{"formula": "TiCu4Se4", "sg": "I-42m", "xc": "r2SCAN+rVV10", "atomic volume [Å³/atom]": 19.4}
{"formula": "Sc8AlC4", "sg": "I4/m", "xc": "DFT-r2SCAN", "atomic volume [Å³/atom]": 17.2}